{"compound": "MgPdP", "space_group": "P21/m", "method": "DFT-r2SCAN", "mean Bader charge (Mg) [e]": 1.67, "mean Bader charge (Pd) [e]": -0.51, "mean Bader charge (P) [e]": -1.16}
{"compound": "NaAcOBr2", "space_group": "P4/nmm", "method": "r2SCAN+rVV10", "mean Bader charge (Na) [e]": 0.87, "mean Bader charge (Ac) [e]": 2.23, "mean Bader charge (O) [e]": -1.44, "mean Bader charge (Br) [e]": -0.83}
{"compound": "InSnSb2", "space_group": "R-3m", "method": "r2SCAN+rVV10", "mean Bader charge (In) [e]": 0.46, "mean Bader charge (Sn) [e]": 0.39, "mean Bader charge (Sb) [e]": -0.42}
{"compound": "KPbInCl4", "space_group": "I4mm", "method": "r2SCAN+rVV10", "mean Bader charge (K) [e]": 0.89, "mean Bader charge (Pb) [e]": 1.31, "mean Bader charge (In) [e]": 0.78, "mean Bader charge (Cl) [e]": -0.74}